Computed values

Sc5ZrN4 in C2/m by r²SCAN → conventional cell volume 282.6 Å³, number of atoms in the cell 20
Co₂CuGe₃ in Pmc2₁ by r²SCAN → unit-cell volume 973.4 Å³, number of formula units Z 12
B3 beryllium telluride by GGA-PBEsol → unit cell volume 176.8 Å³, number of atoms in the cell 8
La₄Po₃Te in Pm3̄m by GGA-PBEsol → unit cell volume 275.3 Å³, number of formula units Z 1
Ge₃SiO₈ in P2/m by GGA-PBE → unit cell volume 111.7 Å³, number of formula units Z 1
V₄WRh in C2/m by r²SCAN → volume of the unit cell (Z = 2) 163.8 Å³
Sc₃HgGa₂ in P4/mmm by r²SCAN+D3(BJ) → unit cell volume (6 atoms) 115.2 Å³
V₃Nb in P4/mmm by SevenNet-l3i5 (machine-learned potential) → cell volume (4 atoms) 59.17 Å³
Ta₂Mo₅ in I4/mmm by HSE12s → unit cell volume 223.8 Å³, number of formula units Z 2
Cr in Fm-3m by r²SCAN+rVV10 → unit cell volume (4 atoms) 45.85 Å³
CrIn in Fd3̄m by mBEEF → cell volume 304.7 Å³, number of atoms in the cell 16
Be₆CdHgTe₈ in F4̄3m by HSE → conventional cell volume 1622 Å³, number of atoms in the cell 64, volume per atom 25.35 Å³
SrFe₂O₆ in P3̄1m by GGA-PBEsol (remark: not the ground state) → volume of the conventional unit cell (9 atoms) 111.2 Å³, volume per atom 12.36 Å³
BaYAuSi3 in Fmmm by r²SCAN → conventional cell volume (Z = 8) 1104 Å³
PdCo2S4 in Fd-3m by GGA-PBEsol → unit cell volume (56 atoms) 837.9 Å³, volume per atom 14.96 Å³
Ta₄CoRu₃ in Im3̄m by r²SCAN → unit cell volume (Z = 2) 247.7 Å³, volume per atom 15.48 Å³
Ca₂AlSbO₆ in P2₁/c by r²SCAN → conventional cell volume (Z = 2) 220.4 Å³
KLuPo2 in P63/mmc by r²SCAN → conventional cell volume (8 atoms) 297.6 Å³
GaSb₂BN₄ in Pmm2 by rev-vdW-DF2 → unit cell volume (Z = 1) 115.6 Å³, volume per atom 14.45 Å³
In3GaP4 in Pmm2 by PET-MAD-S 1.6 (machine-learned potential) → volume of the unit cell (8 atoms) 194.0 Å³
La₂Zn₃In in Fmmm by r²SCAN → unit cell volume (Z = 8) 1183 Å³
AuLiCuPSe₄ in I4̄ by HSEsol → cell volume 345.1 Å³, number of formula units Z 2, volume per atom 21.57 Å³
CoB2 in P63/mmc by r²SCAN → conventional cell volume 45.86 Å³, number of formula units Z 2
Ba₂WO₄ in I4/mmm by SevenNet-l3i5 (machine-learned potential) (remark: doubtful: it relaxed to a cell whose proportions differ from the given one's by over 8%) → cell volume V (14 atoms) 241.9 Å³, volume per atom 17.28 Å³